| Crystal | Symmetry | Case | Functional | Lattice thermal conductivity along c at 300 K by the Boltzmann equation in HSE06 [W/(m K)] |
|---|---|---|---|---|
| Ge2Ta2O9 | R-3c | temperature: 300, grain: 20 | hybrid DFT (HSE06) | 9.66 |